Computed values

LiH2AsO4 (Pna21) by r²SCAN => electron effective mass along c 0.57 mₑ, m_e* along b 0.59 mₑ, effective mass of electrons along the crystallographic a axis 0.63 mₑ
YSc2Pd4Zn (R-3m), Li substituting for Zn, 1 in 4 by HSE06 => N(E) within ~0.4 eV of E_F 0.484 states/eV per atom
POFCl2 (P21/c), at 4 GPa by HSE06+D3(BJ) => lowest zone-center optical phonon frequency (negative if imaginary) 47.32 cm⁻¹
Ca3BiN(100) on Ca3SnO(100), coincidence cell 2 by r2SCAN+rVV10 => W_sep 2.52 J m⁻², shortest nearest-neighbour distance across the interface 2.36 Å, interface dipole barrier -0.159 eV
Pt2NiAl3 (P-4m2) by EAM (force field) => lowest zone-center optical phonon frequency (negative if imaginary) 20.62 cm⁻¹
Ba2MgBi2 (Cmc21), substitutional C on the Bi site, site 4a at 0 0.17 0.73, in the growth that favours it most by r2SCAN+rVV10 with HSE06 band edges => formation energy at the VBM for charge state +1 3.68 eV, formation energy at the VBM for charge state 0 2.98 eV, formation energy at the VBM for charge state -1 3.45 eV
Tl2BaPaCl8 (Pmmm) by r2SCAN+rVV10 => magnitude of m_s(Pa) with SOC 0.86 Bohr magnetons
PdVF6 (P-1) by r2SCAN+U => Pugh's ductility index (B/G) 1.29, speed of sound (longitudinal) 3.73 km/s, sound velocity v_T (shear mode) 2.30 km/s, mean sound velocity v_m 2.54 km/s, Debye temperature (Θ_D) 323 K, minimum lattice thermal conductivity κ_min 0.84 W/m·K
Ag2TeS3 (Cc), interstitial H by HSE06 (remark: further charges may be stable) => transition level (+1/-1) above E_v 1.40 eV, transition level (+1/-1) below E_c 0.87 eV
Nb3Si (I-4), at 300 K by r²SCAN (remark: metallic, and in good metals electrons carry most of the heat; the lattice part leaves out scattering by electrons, so may be too high) => κ_lat 6.7 W/m·K, κ_L (isotopically pure) 6.8 W/m·K, lattice thermal conductivity of a polycrystal with 100 nm grains 3.9 W/m·K, thermal diffusivity due to phonons 3.1 mm²/s, C_V 2.20 MJ/(m³ K), heat-capacity-weighted anharmonic phonon linewidth as a percentage of frequency 0.70
K3Y3PaS8 (R-3m) by r2SCAN+rVV10 => ab-plane effective electron mass 0.88 mₑ, electron effective mass along c 0.93 mₑ
CrFeIr2 (P4/mmm) by r²SCAN => bare intraband plasma frequency ħω_p 4.29 eV, lowest bare plasma energy over all polarisations 3.86 eV, −ε′/ε″ (633 nm) 0.00, solar energy absorption of an opaque layer 35 %, T_lum (film thickness 10 nm) 9 %, hyperbolic bandwidth 0.00 eV
NbSbTe4 (Cmc21) by r2SCAN+rVV10 => average net Bader charge per Nb atom 1.28 e, average net Bader charge per Sb atom 0.32 e, average net Bader charge per Te atom -0.40 e
TiMo2Se6 (P3m1), -1% biaxial strain in the (0001) plane by r2SCAN+D3(BJ) => lowest zone-center optical phonon frequency (negative if imaginary) 21.04 cm⁻¹
LiMnF3 (Cc) by r2SCAN+U => bulk modulus B_0 60 GPa
FeRu2Ir3 (P21/m) by r²SCAN => N_3d(E_F) of Fe in states/(eV·Fe atom) 0.74, N_4d(E_F) of Ru in states/(eV·Ru atom) 1.11, N_5d(E_F) of Ir in states/(eV·Ir atom) 0.77
HfAu (P4/nmm) by r²SCAN => rms atomic displacement of hafnium per Cartesian direction at 0 K 0.029 Å, rms atomic displacement of gold per Cartesian direction at 0 K 0.032 Å
La2Pd3Ga (Fmmm) by r²SCAN => N_5d(E_F) of La in states/(eV·La atom) 0.78, N_4f(E_F) of La in states/(eV·La atom) 0.090, N_4d(E_F) of Pd in states/(eV·Pd atom) 0.20, N_4s(E_F) of Ga in states/(eV·Ga atom) 0.044, N_4p(E_F) of Ga in states/(eV·Ga atom) 0.77
ordered Mg0.25Cd0.75Te (Amm2), (010) surface plane by r²SCAN => E_surf 0.37 J m⁻²
La3InS6 (Cmc21) by r2SCAN+rVV10 and r2SCAN => C11 107 GPa, C12 38.7 GPa, C13 43.7 GPa, C22 93.2 GPa, C23 39.0 GPa, C33 116 GPa
LiBO2 (I-42d) by GGA-PBEsol => highest Γ-point phonon frequency of the simulation cell 958.6 cm⁻¹
K2La2PaSe6 (C2/m) by HSE06 => calculated minimum direct band gap 2.17 eV
γ-Au5Zn8 (I-43m), (110) surface, ending in Au4Zn4 over Zn by r²SCAN => work function Φ 4.72 eV
Ti33.33O66.67 glass, substitutional Ru on the Ti site by HSE06 (remark: this method missed its lab check; a learned potential made the glass) => std. dev. over sites, vertical level vs. VBM, -1 → -2 0.14 eV, std. dev. over sites, vertical level vs. VBM, -2 → -1 0.29 eV